First-principles data

Crystal & Space group & Functional & Result \\
\hline
TiRh5 & Cmmm & r²SCAN & mean Bader basin volume (Ti) 8.8 Å³; mean Bader basin volume (Rh) 14.9 Å³ \\
CsNaTl2Br8 & I-4 & r2SCAN+rVV10 & mean Bader basin volume (Cs) 36.0 Å³; mean Bader basin volume (Na) 11.3 Å³; mean Bader basin volume (Tl) 22.8 Å³; mean Bader basin volume (Br) 40.8 Å³ \\
Ca$_2$Sn$_3$ & #127 & r²SCAN & mean Bader basin volume (Ca) 15.8 Å³; mean Bader basin volume (Sn) 38.2 Å³ \\
La8Ge5Bi & I-4 & r²SCAN & mean Bader basin volume (La) 25.3 Å³; mean Bader basin volume (Ge) 36.2 Å³; mean Bader basin volume (Bi) 42.5 Å³ \\
Sc$_8$Ge$_3$SeS$_4$ & #166 & r²SCAN & mean Bader basin volume (Sc) 11.1 Å³; mean Bader basin volume (Ge) 29.2 Å³; mean Bader basin volume (Se) 28.2 Å³; mean Bader basin volume (S) 26.2 Å³ \\
CsTl$_2$SbCl$_6$ & #146 & r2SCAN+rVV10 & mean Bader basin volume (Cs) 38.0 Å³; mean Bader basin volume (Tl) 34.4 Å³; mean Bader basin volume (Sb) 20.1 Å³; mean Bader basin volume (Cl) 34.4 Å³ \\
La$_2$Ti$_2$O$_7$ & #12 & r²SCAN & mean Bader basin volume (La) 20.1 Å³; mean Bader basin volume (Ti) 8.3 Å³; mean Bader basin volume (O) 17.8 Å³ \\
C11H8Cl4N3ORe & P-1 & r2SCAN+rVV10 & mean Bader basin volume (Re) 11.8 Å³; mean Bader basin volume (C) 10.0 Å³; mean Bader basin volume (O) 17.6 Å³; mean Bader basin volume (N) 11.7 Å³; mean Bader basin volume (H) 6.1 Å³; mean Bader basin volume (Cl) 30.0 Å³ \\
V12Pt3As & Pmmm & r²SCAN & mean Bader basin volume (V) 10.9 Å³; mean Bader basin volume (Pt) 22.3 Å³; mean Bader basin volume (As) 19.1 Å³ \\
Ta$_2$Nb$_5$Mo & #139 & r²SCAN & mean Bader basin volume (Ta) 18.8 Å³; mean Bader basin volume (Nb) 16.8 Å³; mean Bader basin volume (Mo) 19.4 Å³ \\
Mg$_5$Zn$_2$Al & #194 & r²SCAN & mean Bader basin volume (Mg) 8.7 Å³; mean Bader basin volume (Zn) 42.2 Å³; mean Bader basin volume (Al) 36.4 Å³ \\
CaV2O6 & C222 & r²SCAN & mean Bader basin volume (Ca) 12.6 Å³; mean Bader basin volume (V) 7.5 Å³; mean Bader basin volume (O) 15.8 Å³ \\
PdPtF$_6$ & #14 & r²SCAN & mean Bader basin volume (Pd) 14.7 Å³; mean Bader basin volume (Pt) 12.3 Å³; mean Bader basin volume (F) 13.4 Å³ \\
Cs4Cu6S5 & P31m & r2SCAN+rVV10 & mean Bader basin volume (Cs) 40.5 Å³; mean Bader basin volume (Cu) 21.5 Å³; mean Bader basin volume (S) 32.5 Å³ \\
CaHfRu$_6$B$_4$ & #47 & r²SCAN & mean Bader basin volume (Ca) 12.6 Å³; mean Bader basin volume (Hf) 13.3 Å³; mean Bader basin volume (Ru) 16.1 Å³; mean Bader basin volume (B) 7.9 Å³ \\
Pd2VO6 & P42/mnm & r²SCAN & mean Bader basin volume (Pd) 10.8 Å³; mean Bader basin volume (V) 6.7 Å³; mean Bader basin volume (O) 10.8 Å³ \\
CuZn$_2$ & #12 & r²SCAN & mean Bader basin volume (Cu) 12.8 Å³; mean Bader basin volume (Zn) 13.0 Å³ \\
Tl3ErBi2Se6 & C2/m & r2SCAN+rVV10 & mean Bader basin volume (Tl) 30.4 Å³; mean Bader basin volume (Er) 16.0 Å³; mean Bader basin volume (Bi) 23.7 Å³; mean Bader basin volume (Se) 32.3 Å³ \\
Mg$_4$Rh$_7$P$_6$ & #229 & r²SCAN & mean Bader basin volume (Mg) 5.4 Å³; mean Bader basin volume (Rh) 16.9 Å³; mean Bader basin volume (P) 17.0 Å³ \\
MoP$_3$O$_9$ & #9 & r2SCAN+U & mean Bader basin volume (Mo) 12.8 Å³; mean Bader basin volume (P) 2.8 Å³; mean Bader basin volume (O) 16.4 Å³ \\
Ca$_2$Au$_3$Zn$_5$ & #115 & r²SCAN & mean Bader basin volume (Ca) 14.0 Å³; mean Bader basin volume (Au) 25.7 Å³; mean Bader basin volume (Zn) 17.9 Å³ \\
NbFeNiRu & #47 & r²SCAN & mean Bader basin volume (Nb) 12.6 Å³; mean Bader basin volume (Fe) 11.6 Å³; mean Bader basin volume (Ni) 12.6 Å³; mean Bader basin volume (Ru) 16.6 Å³ \\
alpha2-Ti$_3$Al & - & r²SCAN & mean Bader basin volume (Ti) 14.7 Å³; mean Bader basin volume (Al) 22.0 Å³ \\
Ti5NbSn2 & I4/mmm & r²SCAN & mean Bader basin volume (Ti) 13.7 Å³; mean Bader basin volume (Nb) 21.6 Å³; mean Bader basin volume (Sn) 26.9 Å³ \\
NiPdAs & P4/nmm & r²SCAN & mean Bader basin volume (Ni) 10.6 Å³; mean Bader basin volume (Pd) 16.4 Å³; mean Bader basin volume (As) 15.2 Å³ \\
Ti2N2S & P63/mmc & r²SCAN & mean Bader basin volume (Ti) 7.9 Å³; mean Bader basin volume (N) 11.8 Å³; mean Bader basin volume (S) 20.8 Å³ \\
Cu4Zn5 & I4/mmm & r²SCAN & mean Bader basin volume (Cu) 12.6 Å³; mean Bader basin volume (Zn) 12.7 Å³ \\
CsMgRuCl$_6$ & #149 & r2SCAN+rVV10 & mean Bader basin volume (Cs) 38.5 Å³; mean Bader basin volume (Mg) 5.4 Å³; mean Bader basin volume (Ru) 13.4 Å³; mean Bader basin volume (Cl) 30.2 Å³ \\
AgGe3Te4 & Imm2 & r2SCAN+rVV10 & mean Bader basin volume (Ag) 20.4 Å³; mean Bader basin volume (Ge) 19.7 Å³; mean Bader basin volume (Te) 31.4 Å³ \\
Y2RhCu & P4/mmm & r²SCAN & mean Bader basin volume (Y) 15.5 Å³; mean Bader basin volume (Rh) 27.6 Å³; mean Bader basin volume (Cu) 22.6 Å³ \\
Rb$_2$SnS$_3$ & #12 & r2SCAN+rVV10 & mean Bader basin volume (Rb) 29.5 Å³; mean Bader basin volume (Sn) 18.9 Å³; mean Bader basin volume (S) 38.6 Å³ \\
Ba2LaPd9 & R-3m & r²SCAN & mean Bader basin volume (Ba) 22.7 Å³; mean Bader basin volume (La) 21.7 Å³; mean Bader basin volume (Pd) 19.1 Å³ \\